Computed values

## (O2)Zn2F5 (No. 65)
r2SCAN results
Zn magnetic moment: -0.05 Bohr magnetons
O magnetic moment: 0.36 Bohr magnetons